Simulation summary

Ca3SeS2 [P-3m1]; r2SCAN; vibrational entropy (50 K): 10.8 J/(mol K); vibrational entropy (100 K): 51.0 J/(mol K); vibrational entropy (200 K): 127.2 J/(mol K); vibrational entropy (298 K): 181.2 J/(mol K); vibrational entropy (600 K): 282.0 J/(mol K); vibrational entropy (1000 K): 357.6 J/(mol K)
MgZnGeO4 [P4122]; r2SCAN; vibrational entropy (50 K): 3.5 J/(mol K); vibrational entropy (100 K): 19.6 J/(mol K); vibrational entropy (200 K): 65.1 J/(mol K); vibrational entropy (298 K): 109.2 J/(mol K); vibrational entropy (600 K): 210.7 J/(mol K); vibrational entropy (1000 K): 295.4 J/(mol K)
K2HfF6 (potassium hexafluorohafnate) [C2/c]; r2SCAN; vibrational entropy (50 K): 23.4 J/(mol K); vibrational entropy (100 K): 73.8 J/(mol K); vibrational entropy (200 K): 168.3 J/(mol K); vibrational entropy (298 K): 242.1 J/(mol K); vibrational entropy (600 K): 387.0 J/(mol K); vibrational entropy (1000 K): 498.6 J/(mol K)
ZrCl4 (zirconium tetrachloride) [P2/c]; r²SCAN+rVV10; vibrational entropy (50 K): 28.5 J/(mol K); vibrational entropy (100 K): 71.0 J/(mol K); vibrational entropy (200 K): 135.0 J/(mol K); vibrational entropy (298 K): 179.5 J/(mol K); vibrational entropy (600 K): 262.5 J/(mol K); vibrational entropy (1000 K): 325.5 J/(mol K) [experimental value: standard entropy 181.42 J/(mol K) (polycrystal, 298.15 K, low-temperature calorimetry)]
tetragonal erbium phosphate (ErPO4); r2SCAN; vibrational entropy (50 K): 5.4 J/(mol K); vibrational entropy (100 K): 22.8 J/(mol K); vibrational entropy (200 K): 63.0 J/(mol K); vibrational entropy (298 K): 97.8 J/(mol K); vibrational entropy (600 K): 178.8 J/(mol K); vibrational entropy (1000 K): 248.4 J/(mol K)
BaGd2Se4 [Pnma]; r²SCAN+rVV10; vibrational entropy (50 K): 42.7 J/(mol K); vibrational entropy (100 K): 118.3 J/(mol K); vibrational entropy (200 K): 224.0 J/(mol K); vibrational entropy (298 K): 290.5 J/(mol K); vibrational entropy (600 K): 410.9 J/(mol K); vibrational entropy (1000 K): 499.8 J/(mol K)
B27-titanium monoboride (TiB); r2SCAN; vibrational entropy (50 K): 0.2 J/(mol K); vibrational entropy (100 K): 3.2 J/(mol K); vibrational entropy (200 K): 14.8 J/(mol K); vibrational entropy (298 K): 26.8 J/(mol K); vibrational entropy (600 K): 55.4 J/(mol K); vibrational entropy (1000 K): 79.4 J/(mol K) [experimental value: standard entropy 24.24 J/(mol K) (298 K)]
MnPO4 (manganese(III) phosphate) [C2/c]; r²SCAN+U; vibrational entropy (50 K): 3.6 J/(mol K); vibrational entropy (100 K): 18.0 J/(mol K); vibrational entropy (200 K): 54.0 J/(mol K); vibrational entropy (298 K): 87.6 J/(mol K); vibrational entropy (600 K): 167.4 J/(mol K); vibrational entropy (1000 K): 237.0 J/(mol K)